| crystal | space group | case | method | remark | result |
|---|---|---|---|---|---|
| K₄SnO₄ | No. 2 | vanadium substituting for tin | r2SCAN with HSE06 band edges | further charges may be stable; Its formation energy is below zero at every Fermi level, so either the crystal takes up this defect in bulk, or a competing phase that would limit it isn't listed | (+/0) CTL above the VBM 3.02 eV; (+/0) CTL below the CBM 0.99 eV |
| NiCu₃Au₂ | No. 65 | - | r2SCAN | - | avg. Im ε_inter for λ from 800 to 2500 nm 38 |
| Sc₄MoSi₃ | No. 140 | - | r2SCAN | - | absolute value of the nuclear quadrupole coupling constant of molybdenum 4.07 MHz; highest Mo NQR frequency 1.22 MHz |
| RbNbOBr₂Cl₂ | No. 5 | - | r2SCAN+rVV10 | - | 4p orbital population per Rb atom (occupied states) 6.0; VBM-referenced center of mass of the occupied Rb 4p partial DOS -9.03 eV; 4d orbital population per Nb atom (occupied states) 2.9; VBM-referenced center of mass of the occupied Nb 4d partial DOS -3.20 eV; 2p orbital population per O atom (occupied states) 4.6; VBM-referenced center of mass of the occupied O 2p partial DOS -3.13 eV |